With GW (G0W0@r2SCAN), we obtain for Sc3In3N2O2F20 (P-1) (start: r²SCAN) a computed band gap of 6.96 eV.